Calculated properties

Q: What does DFT-r2SCAN give for Ca2BrCl7 in P1 (remark: doubtful)?
A: The me* is 1.28 mₑ.